According to r2SCAN meta-GGA, Ni₅AuAl₄ (P4/mmm, No. 123) has a spectral reflectance R(λ) at 450 nm of 44 %, a spectral reflectance R(λ) at 550 nm of 48 %, a spectral reflectance R(λ) at 633 nm of 56 % and a spectral reflectance R(λ) at 650 nm of 58 %.

According to optB88-vdW, the (0 0 1) face of Ti₆Ru₅Ir (Immm, No. 71) (6.5 Å thick film) (remark: doubtful: it includes the strain energy of another functional's geometry) has a surface energy of 2.8 J/m2.